monoclinic CsUO3F (No. 11) | r²SCAN | electron polaron level depth (E_CBM − ε_pol) 1.58 eV | stabilization energy due to electron self-trapping 0.74 eV
orthorhombic lanthanum dititanate (No. 36) | r²SCAN | electron polaron level depth (E_CBM − ε_pol) 0.84 eV | stabilization energy due to electron self-trapping 0.29 eV | energy level below the CBM of an electron self-trapped on Ti 0.84 eV
monoclinic Rb2Ti2O5 (rubidium dititanate) (No. 12) | r²SCAN | electron polaron level depth (E_CBM − ε_pol) 1.25 eV | stabilization energy due to electron self-trapping 0.45 eV | energy level below the CBM of an electron self-trapped on Ti 1.25 eV